Computed values

Formula	Space group	Case	Functional	Remark	Result
Ce5FN4	C2/m, no. 12	-	r2SCAN	-	theoretical density 7.77 g cm⁻³; formation energy ΔEcp relative to the most competing phases 8 meV atom⁻¹; cohesive energy Ec 5.94 eV atom⁻¹; electronic density of states at the Fermi level N(EF) 0.54 per eV per atom
Al12NbZr3	P4mm, no. 99	-	r2SCAN	-	formation energy -0.49 eV atom⁻¹
BiLaPd4	F-43m, no. 216	-	r2SCAN	-	total magnetic moment per atom 0.08 μB per atom
CoIrPt2Te6	P2/m, no. 10	-	r2SCAN+rVV10	-	theoretical density 10.00 g cm⁻³; formation energy ΔEcp relative to the most competing phases 51 meV atom⁻¹; cohesive energy Ec 4.31 eV atom⁻¹; electronic density of states at the Fermi level N(EF) 0.29 per eV per atom
Mg3Sn4	R-3m, no. 166	-	r2SCAN	-	ε′(633 nm) -21; imaginary part of the dielectric function at 633 nm 4.9
InLaZn	P63/mmc, no. 194	-	r2SCAN	-	volume per atom 26.1 Å³ per atom
CoPd3Te8	C2/m, no. 12	-	r2SCAN+rVV10	-	mean Bader atomic volume of cobalt 12.3 Å³; mean Bader atomic volume of palladium 18.3 Å³; mean Bader atomic volume of tellurium 27.6 Å³
Ca2Fe3O8	P-1	(-111) surface, ending in O over O and O	r2SCAN+U	-	outward displacement of the outermost O atoms relative to the slab centre -0.02 angstrom
AlCoGa4	I4/mcm, no. 140	neutral aluminum on the cobalt site (Al_Co), 24-atom simulation cell, with respect to the elemental phases	HSE06	doubtful: it includes the strain energy of another functional's geometry	defect formation energy 1.70 eV
SmZn12	I4/mmm	-	r2SCAN	-	average phonon frequency of the Sm atoms 114 cm-1; average phonon frequency of the Zn atoms 135 cm-1
Bi(SeO3)Cl	P212121	holes	HSE06 + spin-orbit coupling	The holes are so heavy that they may hop rather than move in bands, which the calculation assumes	thermoelectric power (TEP) at 300 K with doping of 1e+18 per cubic centimetre 700 μV K⁻¹; thermoelectric power (TEP) at 300 K with doping of 1e+19 per cubic centimetre 502 μV K⁻¹; thermoelectric power (TEP) at 300 K with doping of 1e+20 per cubic centimetre 307 μV K⁻¹; thermoelectric power (TEP) at 300 K with doping of 1e+21 per cubic centimetre 136 μV K⁻¹
Ag10S11Si3	P-1, no. 2	silver self-interstitial (Ag_i)	DD-RSH-CAM	-	ε(+/0) − Ev 2.39 eV; Ec − ε(+/0) 0.03 eV
NiO4Te	P21/c, no. 14	-	PBE0	-	site magnetic moment (max.) 1.72 Bohr magnetons; μ_0M_s 0.00 T; lowest energy among non-FM spin configurations, referenced to FM -13 meV per magnetic atom
LaAg2BiO2S2	P4mm	-	r2SCAN	-	effective mass of electrons in the (001) plane 0.21 mₑ; electron effective mass me* along the c direction 0.64 mₑ
GaIn8Sn6	R-3, no. 148	-	r2SCAN	-	closest Ga–Sn contact distance 2.97 angstrom; shortest In–In bond length 2.99 angstrom; closest In–Sn contact distance 3.08 angstrom
HfO2(010) [Pbca] grown on monoclinic HfZrO4(001) [ferroelectric hafnia (100)]	-	-	r2SCAN+rVV10 with HSE06 band edges	-	VBO (HfO2 − HfZrO4) -0.240 eV; CBO (HfO2 − HfZrO4) 0.0498 eV
FeNiPd2	P4/mmm, no. 123	+2% biaxial strain parallel to (001)	HSE06	-	average DOS within approximately ±0.2 eV of the Fermi level 0.476 states/eV per atom; spin polarization ratio near the Fermi energy -56.68 %; max. atomic spin moment ms 3.696 Bohr magnetons
Co4GeIr4Si3	Pm, no. 6	-	PBEsol+DMFT	-	maximum long-time d-shell magnetic moment in the paramagnetic phase 0.425 Bohr magnetons; highest instantaneous on-site magnetic moment of the d electrons 1.460 Bohr magnetons; quasiparticle mass enhancement factor m*/mb 1.564
LaNiRhGaP	P4/nmm	-	r2SCAN	-	main component Vzz of the EFG tensor at La 6.68 ×10²¹ V/m²; EFG asymmetry parameter η at the La site 0.00; La quadrupolar coupling constant CQ (absolute value) 33.3 MHz; highest nuclear quadrupole resonance frequency of lanthanum 7.14 MHz; main component Vzz of the EFG tensor at Ni 1.60 ×10²¹ V/m²; EFG asymmetry parameter η at the Ni site 0.00
Pt5SbSe3	Pc	-	r2SCAN	-	volume per atom 19.4 Å³ per atom
GeIn3O6	Cmc21, no. 36	-	HSE06	-	calculated band gap Eg 0.00 eV
C2H8Cl3MnN	P21/c, no. 14	-	r2SCAN+rVV10 shifted to the HSE06 gap	-	photon energy at which the direct absorption coefficient reaches 1 μm⁻¹ 5.58 eV; calculated absorption threshold measured from the band-gap energy 0.06 eV; photon energy at which the direct absorption coefficient reaches 10 μm⁻¹ 5.77 eV; absorption coefficient at 589 nm from direct transitions 0.00 per μm; ideal solar cell efficiency for a 0.5 μm thick absorber with direct absorption only 0.0 %
Ge3Y2	Immm, no. 71	-	r2SCAN	-	volume per atom 21.9 Å³ per atom
Pd8TaZn2	C2/m, no. 12	-	r2SCAN	-	R at λ = 450 nm 62 %; R at λ = 550 nm 60 %; R at λ = 633 nm 60 %; R at λ = 650 nm 60 %